Q: What does r2SCAN+rVV10 give for In2 N1 O1 Sr6 (Fm-3m)?
A: The electron occupation of the 2p subshell per nitrogen atom is 4.9 and the nitrogen 2p band centre (filled states only, valence band top at zero) is -1.40 eV.